compound  symmetry  functional  result
MnP-type NiSi  #62  LAK  cell volume 97.77 Å³; number of atoms in the cell 8; volume per atom 12.22 Å³
tetragonal Ca₂PaRu₂  #139  r2SCAN  volume of the unit cell (Z = 2) 240.7 Å³
Ni₃(BO₃)₂ kotoite  -  r2SCAN+U  volume of the conventional unit cell 200.9 Å³; number of atoms in the cell 22
cubic Cs₂LiFeCl₆  #225  r2SCAN+rVV10  unit-cell volume 1012 Å³; number of atoms in the cell 40